DFT results

| crystal | space group | theory | result |
|---|---|---|---|
| HfSe2 | R-3m | r2SCAN+rVV10 | electron density of states mass 1.4 m_e; effective density of conduction states at 300 K 4.1e+19 per cm³; distance to the next conduction band 2.66 eV; hole mass 0.36 m_e; hole density of states mass 0.94 m_e; effective density of valence states at 300 K 2.3e+19 per cm³ |
| C10H8Cl2I2N2Pt | C2/c | r2SCAN+rVV10 | electron density of states mass 8.3 m_e; effective density of conduction states at 300 K 6e+20 per cm³; distance to the next conduction band 0.00 eV; hole mass 21 m_e; hole density of states mass 13 m_e; effective density of valence states at 300 K 1.1e+21 per cm³ |
| Ta3Bi7O18 | C2/m | DFT-r2SCAN | electron density of states mass 3.7 m_e; effective density of conduction states at 300 K 1.8e+20 per cm³; distance to the next conduction band 0.05 eV; hole mass 3.8 m_e; hole density of states mass 3.5 m_e; effective density of valence states at 300 K 1.6e+20 per cm³ |
| PbLi2NaF8 | P2/m | DFT-r2SCAN | electron density of states mass 8.0 m_e; effective density of conduction states at 300 K 5.7e+20 per cm³; distance to the next conduction band of its spin 2.26 eV; distance to the conduction bottom of the other spin 1.88 eV; hole mass 5.3 m_e; hole density of states mass 3.9 m_e |
| Ga2GeS | I-42d | DFT-r2SCAN | electron density of states mass 0.089 m_e; effective density of conduction states at 300 K 6.7e+17 per cm³; distance to the next conduction band 0.76 eV; hole mass 0.75 m_e; hole density of states mass 1.8 m_e; effective density of valence states at 300 K 6.3e+19 per cm³ |
| NiTiP2O8 | R3 | r2SCAN+U | electron density of states mass 11 m_e; effective density of conduction states at 300 K 9.1e+20 per cm³; distance to the next conduction band of its spin 0.00 eV; hole density of states mass 22 m_e; effective density of valence states at 300 K 2.6e+21 per cm³; distance to the next valence band of its spin 0.00 eV |
| Li5SiN3 | C2/c | DFT-r2SCAN | electron density of states mass 0.53 m_e; effective density of conduction states at 300 K 9.7e+18 per cm³; distance to the next conduction band 0.00 eV; hole mass 1.8 m_e; hole density of states mass 4.3 m_e; effective density of valence states at 300 K 2.2e+20 per cm³ |
| Mo2EuRbO8 | P4/nnc | DFT-r2SCAN | electron density of states mass 2.8 m_e; effective density of conduction states at 300 K 1.1e+20 per cm³; distance to the next conduction band of its spin 0.03 eV; distance to the conduction bottom of the other spin 3.40 eV; hole mass 6.2 m_e; hole density of states mass 6.7 m_e |
| TaInZn2N4 | Pmn21 | DFT-r2SCAN | electron density of states mass 0.55 m_e; effective density of conduction states at 300 K 1e+19 per cm³; distance to the next conduction band 1.46 eV; hole mass 1.5 m_e; hole density of states mass 1.4 m_e; effective density of valence states at 300 K 4.3e+19 per cm³ |
| Cu2BiYO2Se2 | P4mm | DFT-r2SCAN | electron density of states mass 0.25 m_e; effective density of conduction states at 300 K 3.1e+18 per cm³; distance to the next conduction band 1.37 eV; hole mass 1.7 m_e; hole density of states mass 7.5 m_e; effective density of valence states at 300 K 5.2e+20 per cm³ |
| MoInBa2O6 | R-3m | r2SCAN+U | electron density of states mass 6.3 m_e; effective density of conduction states at 300 K 4e+20 per cm³; distance to the next conduction band of its spin 0.00 eV; distance to the conduction bottom of the other spin 0.52 eV; hole mass 5.5 m_e; hole density of states mass 5.8 m_e |
| triplite-type Cd2PO4F | - | DFT-r2SCAN | electron density of states mass 0.41 m_e; effective density of conduction states at 300 K 6.6e+18 per cm³; distance to the next conduction band 2.05 eV; hole mass 3.4 m_e; hole density of states mass 4.6 m_e; effective density of valence states at 300 K 2.5e+20 per cm³ |
| C16H15NO2 | P-1 | r2SCAN+rVV10 | electron density of states mass 18 m_e; effective density of conduction states at 300 K 1.9e+21 per cm³; distance to the next conduction band 0.27 eV; hole mass 6.9 m_e; hole density of states mass 7.2 m_e; effective density of valence states at 300 K 4.9e+20 per cm³ |
| C8H9CuN5O3S | P-1 | r2SCAN+rVV10 | electron density of states mass 11 m_e; effective density of conduction states at 300 K 9.3e+20 per cm³; distance to the next conduction band of its spin 0.00 eV; distance to the conduction bottom of the other spin 0.28 eV; hole mass 2.8 m_e; hole density of states mass 2.5 m_e |
| C14H20O3 | P-1 | r2SCAN+rVV10 | electron density of states mass 4.1 m_e; effective density of conduction states at 300 K 2.1e+20 per cm³; distance to the next conduction band 0.26 eV; hole mass 14 m_e; hole density of states mass 9.3 m_e; effective density of valence states at 300 K 7.1e+20 per cm³ |
| Zr2Ba5N6 | P-1 | DFT-r2SCAN | electron density of states mass 0.59 m_e; effective density of conduction states at 300 K 1.1e+19 per cm³; distance to the next conduction band 0.57 eV; hole mass 5.6 m_e; hole density of states mass 8.8 m_e; effective density of valence states at 300 K 6.5e+20 per cm³ |
| CrCs2Cl4 | Cmce | r2SCAN+U+rVV10 | electron density of states mass 5.4 m_e; effective density of conduction states at 300 K 3.2e+20 per cm³; distance to the next conduction band of its spin 0.00 eV; distance to the conduction bottom of the other spin 1.82 eV; hole mass 2.0 m_e; hole density of states mass 6.1 m_e |
| ZnCu2SiS4 | Pc | DFT-r2SCAN | electron density of states mass 0.24 m_e; effective density of conduction states at 300 K 3e+18 per cm³; distance to the next conduction band 0.41 eV; hole mass 1.6 m_e; hole density of states mass 2.0 m_e; effective density of valence states at 300 K 7.2e+19 per cm³ |
| Na2Ge2S5 | Cmcm | DFT-r2SCAN | electron density of states mass 1.0 m_e; effective density of conduction states at 300 K 2.6e+19 per cm³; distance to the next conduction band 0.11 eV; hole mass 1.9 m_e; hole density of states mass 8.0 m_e; effective density of valence states at 300 K 5.7e+20 per cm³ |
| Rb2TcBr6 | Fm-3m | r2SCAN+rVV10 | electron density of states mass 2.6 m_e; effective density of conduction states at 300 K 1.1e+20 per cm³; distance to the next conduction band of its spin 0.13 eV; hole mass 1.9 m_e; hole density of states mass 4.8 m_e; effective density of valence states at 300 K 2.6e+20 per cm³ |
| LuAgOTe | P4/nmm | DFT-r2SCAN | electron density of states mass 0.21 m_e; effective density of conduction states at 300 K 2.4e+18 per cm³; distance to the next conduction band 0.94 eV; hole mass 0.48 m_e; hole density of states mass 2.7 m_e; effective density of valence states at 300 K 1.1e+20 per cm³ |
| NiTlF6 | P-1 | r2SCAN+U | electron density of states mass 5.7 m_e; effective density of conduction states at 300 K 3.4e+20 per cm³; distance to the next conduction band of its spin 2.62 eV; distance to the conduction bottom of the other spin 1.23 eV; hole mass 2.0 m_e; hole density of states mass 1.5 m_e |
| SmSrCsBr6 | P-31c | r2SCAN+rVV10 | electron density of states mass 14 m_e; effective density of conduction states at 300 K 1.3e+21 per cm³; distance to the next conduction band 0.00 eV; hole mass 5.4 m_e; hole density of states mass 12 m_e; effective density of valence states at 300 K 1.1e+21 per cm³ |
| ScLaS3 | Pnma | DFT-r2SCAN | electron density of states mass 1.3 m_e; effective density of conduction states at 300 K 3.7e+19 per cm³; distance to the next conduction band 0.08 eV; hole mass 0.59 m_e; hole density of states mass 0.68 m_e; effective density of valence states at 300 K 1.4e+19 per cm³ |
| Mg3TeO6 | R-3 | DFT-r2SCAN | electron density of states mass 0.45 m_e; effective density of conduction states at 300 K 7.5e+18 per cm³; distance to the next conduction band 1.52 eV; hole mass 6.5 m_e; hole density of states mass 13 m_e; effective density of valence states at 300 K 1.1e+21 per cm³ |
| NiBa2Te3O12 | R-3m | r2SCAN+U | electron density of states mass 0.42 m_e; effective density of conduction states at 300 K 6.7e+18 per cm³; distance to the next conduction band of its spin 1.06 eV; hole mass 3.4 m_e; hole density of states mass 3.4 m_e; effective density of valence states at 300 K 1.6e+20 per cm³ |
| Mg4Li3NaF12 | Im-3 | DFT-r2SCAN | electron density of states mass 0.60 m_e; effective density of conduction states at 300 K 1.2e+19 per cm³; distance to the next conduction band 3.60 eV; hole mass 9.8 m_e; hole density of states mass 16 m_e; effective density of valence states at 300 K 1.6e+21 per cm³ |
| Sc2Br2Cl | C2/m | r2SCAN+rVV10 | electron density of states mass 3.8 m_e; effective density of conduction states at 300 K 1.9e+20 per cm³; distance to the next conduction band 0.06 eV; hole mass 5.8 m_e; hole density of states mass 3.9 m_e; effective density of valence states at 300 K 2e+20 per cm³ |
| CsRbYb2Bi2 | P4mm | r2SCAN+rVV10 | electron density of states mass 0.54 m_e; effective density of conduction states at 300 K 9.9e+18 per cm³; distance to the next conduction band 0.24 eV; distance to the next valence band 0.00 eV |
| Sn2Se3 | Pnma | r2SCAN+rVV10 | electron density of states mass 0.90 m_e; effective density of conduction states at 300 K 2.1e+19 per cm³; distance to the next conduction band 0.14 eV; hole mass 0.93 m_e; hole density of states mass 2.1 m_e; effective density of valence states at 300 K 7.6e+19 per cm³ |
| C15H11I2MnN3 | C2/c | r2SCAN+rVV10 | electron density of states mass 7.6 m_e; effective density of conduction states at 300 K 5.3e+20 per cm³; distance to the next conduction band of its spin 0.14 eV; hole density of states mass 21 m_e; effective density of valence states at 300 K 2.4e+21 per cm³; distance to the next valence band of its spin 0.63 eV |
| AgPO2F2 | C2/c | DFT-r2SCAN | electron density of states mass 0.94 m_e; effective density of conduction states at 300 K 2.3e+19 per cm³; distance to the next conduction band 0.90 eV; hole mass 5.0 m_e; hole density of states mass 7.7 m_e; effective density of valence states at 300 K 5.3e+20 per cm³ |